Simulation summary

According to r²SCAN, full-Heusler TiCo2Si has a spin moment of cobalt of 1.17 Bohr magnetons and a spin moment of titanium of 0.13 Bohr magnetons.